crystal; symmetry; system; theory; formation energy with Fermi level in mid gap [eV]
LiCa7Ge3H3; #62; substitutional Mg on the Li site, in the growth that favours it most; r2SCAN with HSE06 band edges; 0.52